DFT results

| Formula | Space group | Functional | Result |
|---|---|---|---|
| Cu8NiTi3 | #164 | r2SCAN | volume 12.6 Å³/atom |
| Cs2Sb4S7 | #15 | r²SCAN's bands fitted to HSE06's (with spin-orbit coupling) | band gap of the bands used, in HSE06 with spin-orbit coupling 2.24 eV |